## SbTeSe4 in P2/m
r2SCAN+D4 results
exfoliation energy: 18.4 meV/Å²

## MoGe2 in Pnma, (101) facet
RPBE results
work function: 4.3 eV

## ordered GeSe0.5S1.5 in Cm
r2SCAN+rVV10 results
electron density of states mass: 0.60 m_e
effective density of conduction states at 300 K: 1.2e+19 per cm³
distance to the next conduction band: 1.82 eV
hole mass: 2.1 m_e
hole density of states mass: 3.4 m_e
effective density of valence states at 300 K: 1.6e+20 per cm³

## ScBa2SbO6 in Fm-3m, manganese substituting for scandium (Mn_Sc), under the most favorable growth conditions for the defect
r2SCAN with HSE06 band edges results
formation energy with Fermi level at valence band top (charge +4): -1.77 eV

## YOF(0001) covered by Y2Si2O7(110)
r2SCAN+rVV10 with HSE06 band edges results
valence offset (film less substrate): -0.25 eV
conduction offset (film less substrate): -0.29 eV

## Pb4SrSe4S in Immm, (100) biaxial strain, ε = -2%
r²SCAN results
remark: doubtful
hole mass (harmonic mean over directions): 0.226 m_e

## Ga7AuBa2 in P4mm
r²SCAN results
energy of formation: -0.5 eV/atom

## In4MgP4Te in P1
r2SCAN+rVV10 results
volume: 27 Å³/atom